1. Na2CaV4O12 [P4/nbm]: r2SCAN+U unit cell volume (38 atoms) 529.7 Å³, volume per atom 13.94 Å³
2. CsVOF4 [Pnma]: r²SCAN unit cell volume 486.6 Å³, number of atoms in the cell 28
3. CsKInCl3 [C2/m]: r2SCAN+rVV10 unit cell volume (Z = 4) 825.6 Å³
4. MoCu3 [Pmmm]: GGA-PBEsol unit cell volume (4 atoms) 50.12 Å³
5. InAl2Se3 [C2/m]: r2SCAN+D3(BJ) unit cell volume (24 atoms) 639.8 Å³, volume per atom 26.66 Å³
6. CaIn2PbCl6 [R3]: PET-MAD-S 1.6 (machine-learned potential) unit cell volume (hexagonal axes, Z = 3) 962.2 Å³
7. IrNiSi4 [P4/mmm]: r²SCAN unit cell volume (6 atoms) 84.63 Å³
8. Cs4BaCaCl4IBr3 [Amm2]: HSE unit cell volume 1213 Å³, number of atoms in the cell 28
9. Ba2SnBi2 [Cmc2_1]: r²SCAN unit cell volume 813.4 Å³, number of formula units Z 4
10. Cd4SnSe5 [I4/mmm]: PET-OMat-S (machine-learned potential) unit cell volume 490.0 Å³, number of formula units Z 2
11. wolframite-type NiMoO4 [P2/c]: SevenNet-l3i5 (machine-learned potential) unit cell volume 133.3 Å³, number of formula units Z 2
12. Ho6NiSe5 [C2/m]: r²SCAN unit cell volume (24 atoms) 563.5 Å³, volume per atom 23.48 Å³
13. Er2ZnS4 [Fd-3m]: r2SCAN+rVV10 unit cell volume 1273 Å³, number of formula units Z 8
14. Sc2GeTe [R3m]: r²SCAN unit cell volume (hexagonal axes) 283.6 Å³, number of formula units Z 3, volume per atom 23.63 Å³
15. cubic TaC: PET-OMAD-S (machine-learned potential) unit cell volume 87.53 Å³, number of atoms in the cell 8, volume per atom 10.94 Å³
16. 2H-GaP: GFN1-xTB (tight binding) unit cell volume (4 atoms) 90.14 Å³
17. Sc2InY2N5 [R-3m]: GGA-PBEsol unit cell volume (hexagonal axes, 30 atoms) 380.9 Å³
18. In4GaAl2P7 [R3m]: GFN1-xTB (tight binding) unit cell volume (hexagonal axes) 1016 Å³, number of atoms in the cell 42
19. SrCaSn [Pnma]: CAM-B3LYP+SOC unit cell volume 418.6 Å³, number of atoms in the cell 12
20. Cs2SeBr6 [Fm-3m]: r2SCAN+rVV10 unit cell volume 1218 Å³, number of atoms in the cell 36, volume per atom 33.84 Å³
21. Hg4Ag4Pd [I4/mmm]: GGA-PBEsol unit cell volume (18 atoms) 329.9 Å³
22. SrCuSn3 [Cmcm]: r²SCAN unit cell volume (Z = 4) 522.0 Å³
23. InAl4AsSb4 [R3m]: GGA-PBE unit cell volume (hexagonal axes) 900.8 Å³, number of formula units Z 3, volume per atom 30.03 Å³
24. Cs2AgRhCl6 [Fm-3m]: r²SCAN unit cell volume 1054 Å³, number of atoms in the cell 40
25. Ta3Ni2Ga [P2/m]: r²SCAN unit cell volume 1135 Å³, number of atoms in the cell 78
26. Y7Cu16Sc8AsTe32 [Cm]: HSEsol unit cell volume (128 atoms) 3380 Å³, volume per atom 26.41 Å³
27. WP [F-43m]: GGA-PBE unit cell volume 159.1 Å³, number of formula units Z 4
28. Zr3NiIrPdAl3 [P-6]: GGA-PBEsol unit cell volume (Z = 1) 150.1 Å³
29. PbSnO4 [P3_121]: r²SCAN unit cell volume 297.0 Å³, number of atoms in the cell 18
30. ordered Sr2CaSn0.5Ge0.5Se4 [C2/m]: GGA-PBEsol unit cell volume 877.8 Å³, number of atoms in the cell 32
31. rock-salt LaS [Fm-3m]: GGA-PBEsol unit cell volume 195.4 Å³, number of atoms in the cell 8
32. LiBiO3 [R-3]: GGA-PBEsol unit cell volume (hexagonal axes, 30 atoms) 373.6 Å³